Simulation summary

When tetragonal indium tin selenide (In$_2$SnSe) (space group I-42d) is calculated with r2SCAN+rVV10, the In-projected mean phonon frequency is 106 cm⁻¹, the Sn-projected mean phonon frequency is 122 cm⁻¹ and the Se-projected mean phonon frequency is 129 cm⁻¹.
We ran r2SCAN + spin-orbit coupling on monoclinic AgBSe$_2$ (space group C2/c) and found that its Seebeck coefficient at zero doping and 900 K with 1/τ(E) ∝ DOS(E) is 283 μV K⁻¹.